Computed values

V$_{2}$AlC MAX phase by PBEsol → volume of the conventional unit cell 94.18 Å³, number of formula units Z 2
Si$_{3}$GeSn$_{2}$ (Imm2) by HSE12 → unit cell volume (Z = 2) 298.9 Å³, volume per atom 24.91 Å³
Pt$_{3}$Mg (Cmmm) by HSE06 → cell volume 121.2 Å³, number of atoms in the cell 8, volume per atom 15.16 Å³
Ti2CoAl2 (I4mm) by SevenNet-l3i5 (machine-learned potential) (remark: doubtful: it relaxed to a cell whose proportions differ from the given one's by over 8%) → cell volume (10 atoms) 146.1 Å³, volume per atom 14.61 Å³
InGaAs$_{2}$ (P4/mmm) by PBEsol → unit cell volume 83.31 Å³, number of formula units Z 1
MgYRu (Cmcm) by PBEsol → unit-cell volume (24 atoms) 470.0 Å³, volume per atom 19.58 Å³
ZnY$_{2}$Cu$_{2}$ (P4/mbm) by r2SCAN → unit cell volume 199.8 Å³, number of formula units Z 2
BaCuTe2 (P4/nmm) by PBEsol → volume of the unit cell (Z = 2) 235.2 Å³, volume per atom 29.40 Å³